monoclinic Ca3Cu2Si4O14 in C2/c, No. 15 / r2SCAN shifted to the HSE06 gap / refractive index at long wavelengths: 1.90 / electronic permittivity: 3.62 / refractive index at 589 nm: 2.02 / birefringence at long wavelengths: 0.166 / birefringence at 589 nm: 0.240 / onset of direct absorption at 1 per μm: 2.40 eV